DFT results

* cubic Ca6Sn2NH (Fm-3m): DFT (r2SCAN) main component V_zz of the EFG tensor at H 0.00 ×10²¹ V/m²
* Tl2CaOsO6 (C2/m): DFT (r2SCAN) main component V_zz of the EFG tensor at Tl -1.54 ×10²¹ V/m², thallium electric field gradient (EFG) asymmetry parameter 0.25, main component V_zz of the EFG tensor at Ca 0.174 ×10²¹ V/m², calcium electric field gradient (EFG) asymmetry parameter 0.43, absolute value of the nuclear quadrupole coupling constant of calcium 0.172 MHz, Ca NQR frequency ν_NQR (highest line) 0.036 MHz